First-principles data

DFT-LDA predicts that CsTlRuF₆ (No. 216) (remark: another spin order may be lower) has a net magnetic moment of 2.00 μB per formula unit. TM gives InRuO₃ (No. 62) a magnetic moment of 1.00 μB per formula unit. r2SCAN meta-GGA predicts that MgCoNiIn (No. 216) has a magnetic moment per formula unit of 0.00 μB. r2SCAN+U predicts that RbGdMnO3 (Cmcm) has a net magnetic moment per f.u. of 0.00 μ_B.